First-principles data

Task: estimate the r²SCAN result for Pd₂SnBi intermetallic in Pmmn, orthorhombic.
Answer: C44 46.5 GPa, C55 14.8 GPa and C66 51.2 GPa

Task: estimate the r²SCAN+rVV10 result for KHgSbS₃ in C2/c, monoclinic.
Answer: C11 35.6 GPa, C12 21.5 GPa, C13 16.9 GPa, C22 28.0 GPa, C23 8.6 GPa and C33 45.5 GPa